Calculated properties

- amorphous iron-gallium-boron (62 at.% Fe, 17 at.% Ga and 21 at.% B): r2SCAN (remark: a learned potential made the glass) density ρ 7.34 g/cm³